[r2SCAN+rVV10] Ba4BiBr3 [Cmmm]: ε_2^inter(0.5 eV) = 13, ε_2^inter(0.75 eV) = 3.4, ε_2^inter(1 eV) = 1.3, ε_2^inter(1.25 eV) = 1.1, ε_2^inter(1.5 eV) = 1.3, ε_2^inter(2 eV) = 1.8